Calculated properties

Fe3Zn2 (space group P-1) by r²SCAN → net magnetization 1.45 T, Fermi-level spin polarization -28 %
α-BeI2 (space group Ibam), electrons by HSE06 + spin-orbit coupling → Seebeck coefficient at 900 K and a carrier concentration of 1e+18 cm⁻³ -666 μV/K, Seebeck coefficient at 900 K and a carrier concentration of 1e+19 cm⁻³ -468 μV/K, Seebeck coefficient at 900 K and a carrier concentration of 1e+20 cm⁻³ -273 μV/K, Seebeck coefficient at 900 K and a carrier concentration of 1e+21 cm⁻³ -109 μV/K
Cs3Mo4O16P3 (space group P1) by r²SCAN+U → cesium 5p occupation number per atom 6.0, centre of gravity of the occupied Cs 5p states with respect to the top of the valence band -8.35 eV, molybdenum 4d occupation number per atom 3.9, centre of gravity of the occupied Mo 4d states with respect to the top of the valence band -3.36 eV, phosphorus 3p occupation number per atom 1.0, centre of gravity of the occupied P 3p states with respect to the top of the valence band -6.80 eV
Li3TeO4H (space group P2_1/m) by r²SCAN+rVV10 (remark: without LO-TO splitting) → ω_max(Γ) 3781 1/cm